Be<sub>2</sub>Pd<sub>2</sub>Sr (space group #139)
functional: DFT-PBEsol
volume of the unit cell: 167.6 Å³
number of formula units Z: 2

F<sub>10</sub>OSr<sub>2</sub>V<sub>2</sub> (space group #64)
functional: r²SCAN+U
volume of the unit cell: 1638 Å³
number of atoms in the cell: 120
volume per atom: 13.65 Å³